crystal & space group & method & lattice thermal conductivity at 300 K by Slack's formula [W/(m K)] \\
\hline
intermetallic K$_3$Na$_3$Bi$_2$ & P$\bar{4}$m2, No. 115 & Slack's formula on r²SCAN+rVV10's elastic constants & 1.6 \\